| Compound | Symmetry | Functional | Formation enthalpy [eV atom⁻¹] |
|---|---|---|---|
| CuRhY2 | Amm2, no. 38 | DFT (r2SCAN) | -0.57 |